Calculated properties

rhombohedral NaH6TeO6F (R3); r2SCAN meta-GGA; powder d_eff: 0.64 pm/V; maximum SHG coefficient d for parallel pump and harmonic polarizations: 1.48 pm/V; Miller coefficient: 0.172 pm/V
monoclinic Zn2MoO4(TeO3) (P2_1); r2SCAN meta-GGA; powder d_eff: 0.91 pm/V; maximum SHG coefficient d for parallel pump and harmonic polarizations: 1.61 pm/V; Miller coefficient: 0.041 pm/V